First-principles data

| crystal | space group | theory | remark | magnetic moment per formula unit [μB] |
|---|---|---|---|---|
| WB2O5 | P21/c | r²SCAN | - | 0.00 |
| SnAs (tin monoarsenide) | I4mm | r²SCAN+rVV10 | - | 0.00 |
| chalcopyrite CaGeN2 | - | HSEsol | - | 0.00 |
| Mn2IrCo2PdGa2 | P-4m2 | r²SCAN | another spin order may be lower | 9.55 |
| Ta10CoIr | C2/m | r²SCAN | another spin order may be lower | 0.82 |
| AuVO4 | P4/n | r²SCAN | - | 0.00 |
| Fe2CoNi | P4/mmm | LDA | - | 7.59 |
| SrCu6As4 | I4/mmm | optB86b-vdW | - | 0.00 |
| MgBeS2 | Pnma | r²SCAN+rVV10 | - | 0.00 |
| Fe2SnSi | P-6m2 | PBEsol | another spin order may be lower | 2.57 |
| Cs2Cu7Nb3Te12 | Imm2 | r²SCAN | - | 0.00 |
| CsPtH | Cmcm | r²SCAN | - | 0.00 |
| Ta2CoMo6 | C2/m | HSE12s | another spin order may be lower | 2.50 |
| Ni3Fe | C2/m | PW91 | - | 4.58 |
| V5W3O20 | P1 | r²SCAN+U | - | 3.00 |
| NaSn(HPO4)F | Pnma | r²SCAN+rVV10 | - | 0.00 |
| Ca2SnGeO6 | R3 | r²SCAN | - | 0.00 |
| Cs3KCl4 | Pm-3m | PBE | - | 0.00 |
| Co6NiRhH2 | Fm-3m | r²SCAN | - | 11.92 |
| Fe2Co3 | R-3m | WC | - | 10.26 |
| BaVNiSb2 | I-4m2 | PBEsol+SOC | another spin order may be lower | 1.16 |
| SrAu | Cmcm | r²SCAN+rVV10 | - | 0.00 |
| L12 MgAg3 | - | PBE | - | 0.00 |
| ScRhAl5 | P4/mmm | r²SCAN | - | 0.00 |